Calculated properties

| crystal | space group | method | magnetic moment [μB per formula unit] |
|---|---|---|---|
| LaNi₂O₃(NO₂) | P-1 | r²SCAN+U | 0.00 |